Simulation summary

DFT (PBEsol) predicts that TiAgF₆ [P1̄] has a unit cell volume of 116.4 Å³ and a number of atoms in the cell of 8.